First-principles data

Ca4TiN4 in P-1
functional: DFT-r2SCAN
average electron effective mass: 0.59 m0

ZnVO3 in Cmcm, (110) surface, ending in Zn over 3 O, from the bulk band edges
functional: DFT-HSE06
CBM depth below vacuum: 2.40 eV

SrScAsO in Pmc21
functional: DFT-r2SCAN
mean Sr Bader volume: 20.5 Å^3
mean Sc Bader volume: 11.6 Å^3
mean As Bader volume: 48.3 Å^3
mean O Bader volume: 18.6 Å^3

BaSrMgBi2 in Cmc21
functional: r²SCAN with spin–orbit coupling
remark: The undoped crystal's own electrons and holes change the coefficient by 10 μV/K or more up to 10¹⁹ per cm³ at 600 K and up to 10¹⁹ at 900 K, and the second set's often at heavier doping and lower temperature too. Those values, of which some even have their sign reversed, hang on the gap, and on giving electrons and holes the same relaxation time. r2SCAN usually makes a gap too narrow. HSE06 gives these bands a gap of 0.32 eV
intrinsic conductivity normalised by the relaxation time τ at 300 K: 0.0051 ×10¹⁸ per Ω m s
intrinsic conductivity normalised by the relaxation time τ at 600 K: 0.19 ×10¹⁸ per Ω m s
intrinsic conductivity normalised by the relaxation time τ at 900 K: 0.83 ×10¹⁸ per Ω m s